Computed values

monoclinic Ru2SbAs3 (Pm, No. 6)
functional: r²SCAN with spin–orbit coupling
remark: The undoped crystal's own electrons and holes change the coefficient by 10 μV/K or more up to 10¹⁹ per cm³ at 600 K and up to 10²⁰ at 900 K, and the second set's often at heavier doping and lower temperature too. Those values hang on the gap, and on giving electrons and holes the same relaxation time. r2SCAN usually makes a gap too narrow. HSE06 gives these bands a gap of 0.64 eV
intrinsic carrier conc. (T = 300 K): 7.3e+16 cm^-3
intrinsic carrier conc. (T = 600 K): 5.9e+18 cm^-3
intrinsic carrier conc. (T = 900 K): 3.7e+19 cm^-3